First-principles data

Within DFT (r2SCAN), intermetallic BaSr2Pt2 (P4/mbm) is found to have a density of states at the Fermi level with spin-orbit coupling of 0.20 per eV per atom.
Ca4IrAu (C2/c) was studied in DFT (r2SCAN), where its density of states at the Fermi level with spin-orbit coupling equals 0.50 per eV per atom.
Hf2InN (hafnium indium nitride) (R-3m) was studied in DFT (r2SCAN), where its density of states at the Fermi level with spin-orbit coupling equals 0.35 per eV per atom.
Within DFT (r2SCAN), UHfN2 (uranium hafnium nitride) (R-3m) is found to have a density of states at the Fermi level with spin-orbit coupling of 0.40 per eV per atom.
Zr4GaSnN2 (zirconium gallium tin nitride) (P-6m2) was studied in DFT (r2SCAN), where its density of states at the Fermi level with spin-orbit coupling equals 0.42 per eV per atom.
L12 ScIr3 (Pm-3m) was studied in DFT (r2SCAN), where its density of states at the Fermi level with spin-orbit coupling equals 1.12 per eV per atom and its atomisation energy per atom including spin-orbit effects equals 6.45 eV per atom.
intermetallic MgPdPtCu (Pmmm) was studied in DFT (r2SCAN), where its density of states at the Fermi level with spin-orbit coupling equals 0.39 per eV per atom.
Within DFT (r2SCAN), Sr2Ni4Sn3Ge (strontium nickel tin germanide) (P-4m2) is found to have a density of states at the Fermi level with spin-orbit coupling of 0.56 per eV per atom.
Within r2SCAN+rVV10, intermetallic La5In2Bi2 (Cmce) is found to have a density of states at the Fermi level with spin-orbit coupling of 0.72 per eV per atom.
Y2AgAu3Ga4 (P-4m2) was studied in DFT (r2SCAN), where its density of states at the Fermi level with spin-orbit coupling equals 0.43 per eV per atom.
Ni2IrZn (Cmmm) was studied in DFT (r2SCAN), where its density of states at the Fermi level with spin-orbit coupling equals 0.82 per eV per atom and its atomisation energy per atom including spin-orbit effects equals 4.39 eV per atom.
Within DFT (r2SCAN), Y2Ir5B4 (yttrium iridium boride) (Fmmm) is found to have a density of states at the Fermi level with spin-orbit coupling of 0.29 per eV per atom and an atomisation energy per atom including spin-orbit effects of 6.71 eV per atom.
Within r2SCAN+rVV10, LaZrSb (lanthanum zirconium antimonide) (P4/nmm) is found to have a density of states at the Fermi level with spin-orbit coupling of 0.53 per eV per atom.
La2YTe4 (lanthanum yttrium telluride) (Imma) was studied in r2SCAN+rVV10, where its density of states at the Fermi level with spin-orbit coupling equals 0.34 per eV per atom.
Sc6PtAs2 (scandium platinum arsenide) (P-62m) was studied in DFT (r2SCAN), where its density of states at the Fermi level with spin-orbit coupling equals 0.63 per eV per atom.
Within DFT (r2SCAN), ScHfPt4Ge2 (Amm2) is found to have a density of states at the Fermi level with spin-orbit coupling of 0.28 per eV per atom.
Sr3AgSn2 (Pnma) was studied in DFT (r2SCAN), where its density of states at the Fermi level with spin-orbit coupling equals 0.74 per eV per atom.
CaPt2GeSi (P4/nmm) was studied in DFT (r2SCAN), where its density of states at the Fermi level with spin-orbit coupling equals 0.43 per eV per atom.
Within r2SCAN+rVV10, BaIrAuBi2 (P21/m) is found to have a density of states at the Fermi level with spin-orbit coupling of 0.48 per eV per atom.
intermetallic LaTi2Pt2 (I4/mmm) was studied in DFT (r2SCAN), where its density of states at the Fermi level with spin-orbit coupling equals 0.78 per eV per atom and its atomisation energy per atom including spin-orbit effects equals 5.65 eV per atom.
intermetallic VPd2Au (P4/mmm) was studied in DFT (r2SCAN), where its density of states at the Fermi level with spin-orbit coupling equals 0.83 per eV per atom.
HfNb2Si (hafnium niobium silicide) (Cmcm) was studied in DFT (r2SCAN), where its density of states at the Fermi level with spin-orbit coupling equals 0.77 per eV per atom and its atomisation energy per atom including spin-orbit effects equals 6.35 eV per atom.
Within DFT (r2SCAN), RhPt6Cu (P4/mmm) is found to have a density of states at the Fermi level with spin-orbit coupling of 0.95 per eV per atom and an atomisation energy per atom including spin-orbit effects of 5.08 eV per atom.
intermetallic Hf2ZrBi (P4/mmm) was studied in DFT (r2SCAN), where its density of states at the Fermi level with spin-orbit coupling equals 0.95 per eV per atom.
Y6As3TeS2 (C2/m) was studied in DFT (r2SCAN), where its density of states at the Fermi level with spin-orbit coupling equals 0.33 per eV per atom.
Within DFT (r2SCAN), PtCu2Au (Pmmm) is found to have a density of states at the Fermi level with spin-orbit coupling of 0.30 per eV per atom.
La2YSn (P4/mmm) was studied in DFT (r2SCAN), where its density of states at the Fermi level with spin-orbit coupling equals 1.03 per eV per atom.
Ba3AcMn2O8 (Amm2) was studied in r2SCAN+U, where its density of states at the Fermi level with spin-orbit coupling equals 0.04 per eV per atom.
Pt9Zn2In (P4/mmm) was studied in DFT (r2SCAN), where its density of states at the Fermi level with spin-orbit coupling equals 0.88 per eV per atom.
NaPtTeO6 (P-31c) was studied in DFT (r2SCAN), where its density of states at the Fermi level with spin-orbit coupling equals 0.53 per eV per atom.
intermetallic HfTiPd (P4/nmm) was studied in DFT (r2SCAN), where its density of states at the Fermi level with spin-orbit coupling equals 0.60 per eV per atom.
Within DFT (r2SCAN), intermetallic Mg14GaBi (P-6m2) is found to have a density of states at the Fermi level with spin-orbit coupling of 0.35 per eV per atom.